First-principles data

[r2SCAN+U] Ni7O8 in #164: unit cell volume = 425.7 Å³, number of formula units Z = 3
[HSE06] Ba2La3Ti3NbO15 in #158: unit-cell volume (Z = 2) = 632.2 Å³
[r²SCAN] K2U3O9 in #99: volume of the conventional unit cell = 231.6 Å³, number of formula units Z = 1
[PBEsol] Fe5Co3Pd2 in #12: unit cell volume (Z = 2) = 237.5 Å³
[LDA] Ca2TiMnO6 in #123 (remark: not the ground state): unit cell volume (10 atoms) = 105.1 Å³
[r²SCAN] ZrPdIn2 in #123: cell volume = 78.66 Å³, number of atoms in the cell = 4
[r²SCAN] YScIrZn in F-43m: unit cell volume (16 atoms) = 307.1 Å³
[r²SCAN] Ta3W5 in #166: volume of the unit cell (hexagonal axes, 24 atoms) = 397.7 Å³